Computed values

r²SCAN run on trigonal WSeS [P3̄m1, trigonal] finished: rms displacement along one axis (S, 0 K) = 4.3 pm, rms displacement along one axis (S, 300 K) = 7.4 pm, rms displacement along one axis (Se, 0 K) = 3.6 pm, rms displacement along one axis (Se, 300 K) = 7.2 pm, rms displacement along one axis (W, 0 K) = 2.7 pm, rms displacement along one axis (W, 300 K) = 6.4 pm